formula	symmetry	method	result
TlH2AsO4	Fdd2, No. 43	r2SCAN	average Bader volume of Tl 31.0 Å³; average Bader volume of H 1.3 Å³; average Bader volume of As 8.2 Å³; average Bader volume of O 17.7 Å³
Ba3Zn2As4	C2/m	r²SCAN+rVV10	average Bader volume of Ba 27.4 Å³; average Bader volume of Zn 16.4 Å³; average Bader volume of As 33.4 Å³
CuPt3Sr2Si4	P-4m2, No. 115	r2SCAN	average Bader volume of Sr 16.7 Å³; average Bader volume of Pt 25.2 Å³; average Bader volume of Cu 14.9 Å³; average Bader volume of Si 14.3 Å³
SnAl4Au3Ba2	P-4m2, No. 115	r2SCAN	average Bader volume of Ba 25.6 Å³; average Bader volume of Au 34.4 Å³; average Bader volume of Al 12.2 Å³; average Bader volume of Sn 30.6 Å³
TiHfBa2O6	Fm-3m, No. 225	r2SCAN	average Bader volume of Ba 21.1 Å³; average Bader volume of Hf 9.8 Å³; average Bader volume of Ti 6.9 Å³; average Bader volume of O 12.8 Å³
YScSb2	P4/mmm	r²SCAN+rVV10	average Bader volume of Y 16.1 Å³; average Bader volume of Sc 13.0 Å³; average Bader volume of Sb 40.5 Å³
GaPO2S2	C2, No. 5	r2SCAN	average Bader volume of Ga 11.1 Å³; average Bader volume of P 6.0 Å³; average Bader volume of O 16.4 Å³; average Bader volume of S 30.9 Å³
Fe3CaTl2F12	C2/m, No. 12	r²SCAN+U	average Bader volume of Tl 34.7 Å³; average Bader volume of Ca 12.1 Å³; average Bader volume of Fe 8.0 Å³; average Bader volume of F 15.5 Å³
Bi3Sn3La10	P-62m, No. 189	r2SCAN	average Bader volume of La 29.5 Å³; average Bader volume of Sn 43.6 Å³; average Bader volume of Bi 43.5 Å³
IrMg4	I4/m, No. 87	r2SCAN	average Bader volume of Mg 7.3 Å³; average Bader volume of Ir 59.7 Å³
Pb5Ca3Br16	Cm, No. 8	r²SCAN+rVV10	average Bader volume of Ca 13.8 Å³; average Bader volume of Pb 25.3 Å³; average Bader volume of Br 41.5 Å³
Zn2AgPt9	P4/mmm, No. 123	r2SCAN	average Bader volume of Pt 16.5 Å³; average Bader volume of Ag 13.3 Å³; average Bader volume of Zn 9.7 Å³